formula; space group; functional; result
Ba7Mn8V2O10F23; Cmmm; r²SCAN+U; volume of the conventional unit cell (100 atoms) 1458 Å³
ordered In0.75Ga0.25As0.75P0.25; P4/mmm; MACE-MPA-0 (machine-learned potential); "volume of the conventional unit cell 174.9 Å³; number of atoms in the cell 8"
CuSn4; P4/nbm; r²SCAN+SOC; "volume of the conventional unit cell 242.0 Å³; number of atoms in the cell 10"
CsC4; R-3m; r²SCAN+rVV10; "volume of the conventional unit cell (hexagonal axes) 678.9 Å³; number of atoms in the cell 30; volume per atom 22.63 Å³"
ordered Cd0.25Zn0.75S0.5Te0.5; Cmm2; PBE+D3; "volume of the conventional unit cell 412.6 Å³; number of atoms in the cell 16"
Y3AuZn2; P-3m1; DFT (r2SCAN); volume of the conventional unit cell (Z = 1) 136.6 Å³
MgCuZn2; P4/mmm; PET-OMAD-S (machine-learned potential); "volume of the conventional unit cell 57.75 Å³; number of formula units Z 1"
LuCuSSe; I4_1md; DFT (r2SCAN); "volume of the conventional unit cell 326.3 Å³; number of formula units Z 4"
GaV12O30; Pmm2; DFT (r2SCAN); "volume of the conventional unit cell (Z = 1) 551.3 Å³; volume per atom 12.82 Å³"
VFeRuSi; F-43m; DFT (r2SCAN); volume of the conventional unit cell (16 atoms) 194.9 Å³
TaIrCu; Imm2; DFT-PBEsol; "volume of the conventional unit cell 86.07 Å³; number of atoms in the cell 6"
L12 LaPd3; Pm-3m; DFT (r2SCAN); volume of the conventional unit cell (4 atoms) 74.80 Å³
ZrTi3Ni12; P6_3/mmc; DFT (r2SCAN); "volume of the conventional unit cell 751.4 Å³; number of formula units Z 4; volume per atom 11.74 Å³"
Hf3Nb3CrN7; Cm; SCAN; "volume of the conventional unit cell 307.5 Å³; number of atoms in the cell 28"
Hf2Mo3Zn; P4/mmm; DFT (r2SCAN); "volume of the conventional unit cell 103.3 Å³; number of atoms in the cell 6"
Co9ZnGa2; P4/mmm; PET-OMat-S (machine-learned potential); "volume of the conventional unit cell 139.1 Å³; number of atoms in the cell 12"
Gd4GaSbS9; Aea2; HSEsol; volume of the conventional unit cell (120 atoms) 2612 Å³
ScHf3; Cmcm; DFT (r2SCAN); "volume of the conventional unit cell 362.9 Å³; number of formula units Z 4"
ZnGeO3; Pnma; r²SCANh; "volume of the conventional unit cell (20 atoms) 183.2 Å³; volume per atom 9.160 Å³"
ordered Sr0.5Ca0.5C2N2S2; C2; PET-OMAD-S (machine-learned potential); volume of the conventional unit cell (28 atoms) 495.2 Å³
Ta3V3B4; Amm2; DFT (r2SCAN); "volume of the conventional unit cell 224.2 Å³; number of atoms in the cell 20"
GeBi4Te7; P-3m1; rev-vdW-DF2; volume of the conventional unit cell (12 atoms) 400.1 Å³
LuS2; P4/nmm; r²SCAN+rVV10; volume of the conventional unit cell (6 atoms) 111.5 Å³
Pt2S3Te; P3m1; rev-vdW-DF2; "volume of the conventional unit cell 121.4 Å³; number of formula units Z 1"